When Bi3ScO7 (C2221) is calculated with r2SCAN, the theoretical SOC-corrected band gap is 0.00 eV.

When hexagonal Mg₂Ni₃As (P6₃/mmc, No. 194) is calculated with PET-OMat-S (machine-learned potential), the min. optical phonon freq. at Γ (imag. as negative) is 95.44 cm-1.

When YAu4ZnAl2 (R-3m) is calculated with r2SCAN, the mean atoms-in-molecules (AIM) basin volume for Y is 15.3 Å3, the mean atoms-in-molecules (AIM) basin volume for Au is 25.5 Å3, the mean atoms-in-molecules (AIM) basin volume for Zn is 11.0 Å3 and the mean atoms-in-molecules (AIM) basin volume for Al is 8.6 Å3.

We ran r2SCAN on orthorhombic Ca₃Zn₂In₂ (Cmmm, No. 65) and found that its average Ca Bader charge is 1.32 e, its average Zn Bader charge is -0.75 e and its average In Bader charge is -1.24 e.